## zinc-blende GaP in F-43m, interstitial Ga, in the growth that favours it most
r²SCAN with HSE06 band edges results
formation energy with Fermi level in mid gap: 3.56 eV

## Ba<sub>2</sub>B<sub>4</sub>Se<sub>13</sub> in P2<sub>1</sub>/c, no. 14, As<sub>Se</sub> defect, 4e site at (0.04, 0.15, 0.84), most favorable growth conditions for the defect
r²SCAN with HSE06 band edges results
formation energy with Fermi level in mid gap: 0.96 eV

## CuHg<sub>2</sub>AlSe<sub>4</sub> in I-4, no. 82, N<sub>Se</sub> defect, optimal growth conditions for forming the defect
r²SCAN+rVV10 with HSE06 band edges results
formation energy with Fermi level in mid gap: 3.06 eV

## pseudocubic Si3P4 in P-43m, S on P's site, in the growth that favours it most
r²SCAN with HSE06 band edges results
remark: further charges may be stable
formation energy with Fermi level in mid gap: 0.63 eV

## Zn<sub>2</sub>GeSiP<sub>4</sub> in I-4, no. 82, O<sub>P</sub> defect, optimal growth conditions for forming the defect
r²SCAN with HSE06 band edges results
formation energy with Fermi level in mid gap: 2.47 eV

## Zn<sub>2</sub>SnSiAs<sub>4</sub> in I-4, no. 82, Sb<sub>Sn</sub> defect, optimal growth conditions for forming the defect
r²SCAN with HSE06 band edges results
formation energy with Fermi level in mid gap: 0.66 eV

## Bi<sub>14</sub>O<sub>16</sub>(SeO<sub>4</sub>)<sub>5</sub> in C2, no. 5, Cl<sub>O</sub> defect, Wyckoff position 4c at (0.23, 0.22, 0.31), chemical potentials set by the host's decomposition phases
r²SCAN with HSE06 band edges results
remark: further charges may be stable
formation energy with Fermi level in mid gap: 1.50 eV

## NaPrTe<sub>2</sub> in Fd-3m, no. 227, Te<sub>i</sub> defect, optimal growth conditions for forming the defect
r²SCAN+rVV10 with HSE06 band edges results
formation energy with Fermi level in mid gap: 2.02 eV

## TiSn9O20 in C2/m, interstitial O, in the growth that favours it most
r²SCAN with HSE06 band edges results
formation energy with Fermi level in mid gap: 3.32 eV

## BeZnSi2P4 in I-4, As on Si's site, site 2d at 0 0.5 0.75, in the growth that favours it most
r²SCAN with HSE06 band edges results
formation energy with Fermi level in mid gap: 0.93 eV

## Ge7Si25 in P1, B on Ge's site, site 1a at 0.87 0.37 0.75, in the growth that favours it most
r²SCAN with HSE06 band edges results
formation energy with Fermi level in mid gap: 0.62 eV

## cubic Y2O3 in Ia-3, Li on Y's site, site 8a at 0 0 0, in the growth that favours it most
r²SCAN with HSE06 band edges results
formation energy with Fermi level in mid gap: 1.00 eV

## K<sub>2</sub>MgH<sub>4</sub> in I4/mmm, no. 139, Al<sub>Mg</sub> defect, in equilibrium with the host's decomposition products
r²SCAN with HSE06 band edges results
formation energy with Fermi level in mid gap: 0.13 eV

## Sn<sub>3</sub>GeO<sub>8</sub> in Immm, no. 71, V<sub>Sn</sub> defect, 4f (0.25, 0.5, 0), growth limit minimizing the defect's ΔH<sub>f</sub>
r²SCAN with HSE06 band edges results
formation energy with Fermi level in mid gap: 8.42 eV

## Ruddlesden–Popper Ba<sub>3</sub>Zr<sub>2</sub>O<sub>7</sub>, Al<sub>Zr</sub> defect, optimal growth conditions for forming the defect
r²SCAN with HSE06 band edges results
remark: further charges may be stable
formation energy with Fermi level in mid gap: 0.25 eV

## CaAlO(BO<sub>3</sub>) in Ccc2, no. 37, V<sub>O</sub> defect, Wyckoff 8d, x = 0.15, y = 0.37, z = 0.73, optimal growth conditions for forming this defect
r²SCAN with HSE06 band edges results
remark: further charges may be stable; From another starting structure this defect rearranged the whole cell, so a lower form exists, its energies are upper limits, and its levels may be wrong
formation energy with Fermi level in mid gap: 1.31 eV